Zn4RhIrSi2 (space group P-6m2) / r²SCAN / phonon-limited in-plane resistivity ρ_ab at 300 K: 9.370 μΩ cm / phonon-limited resistivity along the c axis at 300 K: 67.69 μΩ cm / EPC constant λ: 0.352 / electronic mean free path at T = 300 K: 13.27 nm